tetragonal lithium thiophosphate (Li$_3$PS$_4$) in I$\bar{4}$2m by HISS -> cell volume V 308.9 Å³, number of formula units Z 2, volume per atom 19.31 Å³
cubic cadmium selenide (CdSe) in Fm$\bar{3}$m by r2SCAN -> cell volume V 184.6 Å³, number of atoms in the cell 8, volume per atom 23.08 Å³
hexagonal AgCuAl$_2$O$_4$ in P$\bar{6}$m2 by r2SCAN -> cell volume V 83.68 Å³, number of atoms in the cell 8, volume per atom 10.46 Å³
tetragonal ScZrRuRh in P4mm by r²SCAN+rVV10 -> cell volume V (Z = 1) 67.36 Å³